Simulation summary

TaW5Cr (Fmm2) / GAM / volume of the unit cell: 437.9 Å³ / number of atoms in the cell: 28
ScLuAl2O6 (I-42m) / PBEsol / cell volume: 191.4 Å³ / number of formula units Z: 2
Ba4Hf3O10 (I4/mmm) / HSE06 / conventional cell volume: 524.6 Å³ / number of atoms in the cell: 34
In3GaAl2P6 (P3m1) / LDA / cell volume (12 atoms): 268.3 Å³
LuHfC2 (R-3m) / r²SCAN / unit cell volume (hexagonal axes): 160.8 Å³ / number of atoms in the cell: 12 / volume per atom: 13.40 Å³
Ag3Cu3Sn2 (R3m) / PW91 / cell volume (hexagonal axes, Z = 3): 420.1 Å³
Cs2PbCl2At2 (I4/mmm) / BEEF-vdW / unit cell volume: 687.2 Å³ / number of formula units Z: 2
Hf4MnAlB4 (P-6m2) / r²SCAN / unit cell volume (Z = 1): 138.9 Å³ / volume per atom: 13.89 Å³
Zr2ZnAl (Pmmm) / PBEsol / volume of the conventional unit cell (4 atoms): 73.05 Å³ / volume per atom: 18.26 Å³
Gd4C2NF (R-3m) / r²SCAN / conventional cell volume (hexagonal axes, Z = 3): 401.3 Å³
ZrTi2VSi4 (Pmmm) / PET-OMAD-S (machine-learned potential) / volume of the unit cell (Z = 1): 116.7 Å³
Fe2Ni3 (I4/mmm) / MACE-MPA-0 (machine-learned potential) / unit cell volume (Z = 2): 113.3 Å³
Hf6ZnBi2 (P-62m) / HSEsol / volume of the conventional unit cell: 192.3 Å³ / number of atoms in the cell: 9
AgZrTa (Cmme) / EAM (force field) (remark: doubtful: it relaxed to a cell whose proportions differ from the given one's by over 8%) / cell volume V: 235.4 Å³ / number of formula units Z: 4
YIr3B2 (P6/mmm) / PBEsol / unit cell volume (Z = 1): 79.13 Å³
DyCd3 (Cmcm) / r²SCAN / cell volume V (16 atoms): 369.9 Å³